When KUO5B (space group P1) is calculated with r²SCAN+rVV10, the volume of the unit cell is 121.7 Å³ and the number of formula units Z is 1.
When Fe3Hf2Si (space group P6_3/mmc) is calculated with r2SCAN, the cell volume V (12 atoms) is 169.9 Å³.
When NaLuS2 (sodium lutetium sulfide) (space group R-3m) is calculated with HSE06, the unit cell volume (hexagonal axes) is 262.0 Å³, the number of atoms in the cell is 12 and the volume per atom is 21.83 Å³.
We ran LDA on AlInS3 (space group C2/m) and found that its volume of the conventional unit cell is 438.2 Å³ and its number of atoms in the cell is 20.
We ran HSE06 on Hf2ZrCN2 (space group P3m1) and found that its unit cell volume (6 atoms) is 72.09 Å³.
When Li2TiWO6 (space group R3) is calculated with r2SCAN, the unit-cell volume (hexagonal axes, Z = 3) is 314.7 Å³ and the volume per atom is 10.49 Å³.
When V2Se3 (space group P-1) is calculated with PBEsol (remark: not the ground state), the volume of the conventional unit cell is 351.7 Å³, the number of formula units Z is 4 and the volume per atom is 17.59 Å³.
When Ti3WIrCu5 (space group Amm2) is calculated with r2SCAN, the conventional cell volume (Z = 2) is 274.4 Å³.
When AlCu2Co (space group P4mm) is calculated with EAM (force field) (remark: doubtful: it relaxed to a cell whose proportions differ from the given one's by over 8%), the conventional cell volume (4 atoms) is 51.30 Å³ and the volume per atom is 12.82 Å³.
We ran PET-OMAD-S+D3(BJ) (machine-learned potential) on Ga2AsSb (space group P-4m2) and found that its unit cell volume is 197.3 Å³ and its number of formula units Z is 2.
We ran HSE06 on ZrV5W2 (space group I4/mmm) and found that its unit-cell volume is 235.6 Å³ and its number of formula units Z is 2.
We ran r2SCAN on ordered Ge0.5Si0.5O2 (space group C222_1) and found that its unit cell volume is 344.0 Å³, its number of atoms in the cell is 24 and its volume per atom is 14.33 Å³.
We ran SevenNet-l3i5 (machine-learned potential) on Cd3Mg3Se2Te4 (space group Cm) and found that its volume of the conventional unit cell (24 atoms) is 794.7 Å³.
When cadmoselite (cadmium(II) selenide) is calculated with PET-OMat-S (machine-learned potential), the volume of the conventional unit cell (Z = 2) is 119.6 Å³.
When Zr6GaN4 (space group Cmcm) is calculated with r2SCAN, the unit cell volume (Z = 4) is 630.1 Å³ and the volume per atom is 14.32 Å³.
When SnBaO2Te (space group P4/mmm) is calculated with MACE-MPA-0 (machine-learned potential), the conventional cell volume is 118.5 Å³ and the number of atoms in the cell is 5.
We ran PET-OMAD-S (machine-learned potential) on Al2CO (aluminium monoxycarbide) (space group I-42d) and found that its unit cell volume is 179.2 Å³ and its number of atoms in the cell is 16.
When GeSi5C6 (space group P3m1) is calculated with MACE-MPA-0 (machine-learned potential), the unit cell volume (Z = 1) is 130.2 Å³ and the volume per atom is 10.85 Å³.
When Al3InP2Sb2 (space group Cmm2) is calculated with PET-MAD-S 1.6 (machine-learned potential), the volume of the conventional unit cell (16 atoms) is 414.9 Å³.
We ran r2SCAN on Ba4CaGe (space group P21/m) and found that its cell volume V is 2400 Å³ and its number of atoms in the cell is 48.
When Ba5Si3 (space group I4/mcm) is calculated with PBE, the volume of the unit cell (32 atoms) is 1195 Å³ and the volume per atom is 37.34 Å³.
We ran AM05 on simple cubic elemental silicon and found that its unit-cell volume is 15.73 Å³, its number of atoms in the cell is 1 and its volume per atom is 15.73 Å³.
We ran r2SCAN on Au2Eu (space group Imma) and found that its unit-cell volume (12 atoms) is 282.7 Å³.
When Cs16Li16Co7O32B (space group P1) is calculated with r²SCAN+U, the cell volume is 1194 Å³ and the number of atoms in the cell is 72.
We ran r²SCAN+U on Ce2HCl3 (space group C2/m) and found that its conventional cell volume (Z = 4) is 619.7 Å³.
When WC-type tantalum(IV) carbide (space group P-6m2) is calculated with PBE, the unit cell volume is 23.21 Å³, the number of atoms in the cell is 2 and the volume per atom is 11.61 Å³.
We ran r2SCAN on W4Ti (space group I4/m) and found that its volume of the conventional unit cell is 158.3 Å³, its number of atoms in the cell is 10 and its volume per atom is 15.83 Å³.
When PbSi3C2Ge2 (space group P3m1) is calculated with revPBE+D3(BJ), the unit-cell volume (Z = 1) is 138.0 Å³.
When Sc2SnO5 (space group Cmc21) is calculated with rigid-ion Morse (force field), the volume of the unit cell (32 atoms) is 386.3 Å³.
When SnHf2GeO8 (space group I-4m2) is calculated with MACE-MPA-0+D3(BJ) (machine-learned potential), the cell volume is 300.3 Å³, the number of atoms in the cell is 24 and the volume per atom is 12.51 Å³.
We ran LDA on Sn3Cu4Au (space group Pmm2) and found that its unit-cell volume is 137.2 Å³ and its number of formula units Z is 1.
When CuLa2LiO2S2 (space group P-4m2) is calculated with PBEsol+D3(BJ), the unit cell volume is 127.9 Å³ and the number of atoms in the cell is 8.